Compound & Symmetry & Method & Compression modulus [GPa] \\
\hline
AsRh$_{2}$SbSe$_{2}$ & #4 & SevenNet-l3i5+D3(BJ) (machine-learned potential) & 133 \\
BaO$_{8}$P$_{2}$Ti & #15 & DFT (r2SCAN) & 67 \\
Te$_{6}$Ti$_{2}$V & #12 & r2SCAN+rVV10 & 34 \\
Mg2ZrTi3O10 & Cm & rigid-ion Morse (force field) & 163 \\
Y2GaSi & Amm2 & DFT (r2SCAN) & 82 \\
BaPtP & P21/c & r2SCAN+rVV10 & 75 \\
Nb$_{3}$O$_{12}$Ta$_{2}$ & #60 & DFT (r2SCAN) & 70 \\
BaBr$_{4}$I$_{4}$Sr$_{3}$ & #6 & DFT (PBEsol) & 31 \\
SrMg2Ag2 & I4/mmm & DFT (r2SCAN) & 43 \\
ErFe4Ge2 & Pnnm & DFT (r2SCAN) & 124 \\
diindium selenide & #164 & r2SCAN+rVV10 & 36 \\
Zr3Ru2Ga4 & C2/m & DFT (r2SCAN) & 134 \\